When substitutional Cr on the Ga site in α-quartz-type GaAsO<sub>4</sub> (optimal growth conditions for forming the defect) is calculated with r2SCAN with HSE06 band edges, the formation energy (charge -3, Fermi level at VBM) is 17.17 eV.
We ran r2SCAN+rVV10 on amorphous Sn<sub>26.7</sub>Ge<sub>6.7</sub>O<sub>66.7</sub> (remark: a learned potential made the glass; this method failed its lab check; its conductivities tend to be low) and found that its Allen–Feldman (AF) thermal conductivity at T = 300 K is 0.782 W/mK and its thermal diffusivity (300 K) is 0.321 mm²/s.